First-principles data

orthorhombic YFe4Si2 (Pnnm); DFT (PBE); unit cell volume (14 atoms): 191.1 Å³
hexagonal Sr3GaN3 (P63/m); hybrid DFT (HSE06); unit cell volume: 267.5 Å³; number of formula units Z: 2
anatase HfO2 (I41/amd); DFT (r2SCAN); unit cell volume (12 atoms): 165.8 Å³; volume per atom: 13.82 Å³
cubic ZrWTc2 (Fm-3m); DFT (r2SCAN); unit cell volume (Z = 4): 258.4 Å³
orthorhombic Ba3WN4 (Pbca); DFT (r2SCAN); unit cell volume (64 atoms): 1388 Å³
cubic CoPt7 (Fm-3m); HISS (remark: doubtful); unit cell volume: 474.9 Å³; number of formula units Z: 4
monoclinic LiCaLaTeO6 (Pc); DFT (r2SCAN); unit cell volume: 245.6 Å³; number of formula units Z: 2
monoclinic Pb2MoO5 (C2/m); SevenNet-l3i5 (machine-learned potential); unit cell volume (32 atoms): 598.1 Å³
CdZnSSe (P3m1); PET-OMAD-S (machine-learned potential); unit cell volume: 188.0 Å³; number of formula units Z: 2
tetragonal KFeF3 (P4/mmm); DFT (r2SCAN); unit cell volume (Z = 1): 68.40 Å³
Hf4PtAg (P4/mmm); r2SCAN+rVV10; unit cell volume: 118.0 Å³; number of atoms in the cell: 6
HfZr (P-6m2); DFT (PBE); unit cell volume: 45.97 Å³; number of formula units Z: 1
orthorhombic InNiAu2Sn2 (Immm); DFT (r2SCAN); unit cell volume (12 atoms): 236.5 Å³
Li6MnFe3(PO4)6 (P1); r2SCAN+U; unit cell volume (40 atoms): 442.0 Å³
monoclinic Sc5Ge2 (C2/c); DFT (r2SCAN); unit cell volume: 609.6 Å³; number of formula units Z: 4
NaAgZnCdIn2S6 (Pm); DFT (PBEsol); unit cell volume (Z = 1): 287.4 Å³
monoclinic Sc2Ti2O7 (C2/m); MACE-MPA-0 (machine-learned potential); unit cell volume: 297.4 Å³; number of atoms in the cell: 22
tetragonal Mg4In3Al (P4/mmm); DFT (r2SCAN); unit cell volume: 173.4 Å³; number of formula units Z: 1
rhombohedral LaAlP2O6 (R-3m); hybrid DFT (HSE06); unit cell volume (hexagonal axes): 344.8 Å³; number of atoms in the cell: 30; volume per atom: 11.49 Å³
orthorhombic Ta2O5 (Cmmm); MACE-MPA-0+D3(BJ) (machine-learned potential); unit cell volume (Z = 2): 196.7 Å³; volume per atom: 14.05 Å³
orthorhombic Ta3Ir2Si3 (Cmcm); DFT (PBE); unit cell volume: 487.7 Å³; number of formula units Z: 4; volume per atom: 15.24 Å³
rhombohedral Ca2NCl (R-3m); PBE+D3(BJ); unit cell volume (hexagonal axes): 223.1 Å³; number of formula units Z: 3
triclinic Ga7TcSi8O28 (P1); DFT (r2SCAN); unit cell volume: 480.5 Å³; number of atoms in the cell: 44
monoclinic Ge2ZnO3 (C2/m); DFT (r2SCAN); unit cell volume: 327.2 Å³; number of atoms in the cell: 24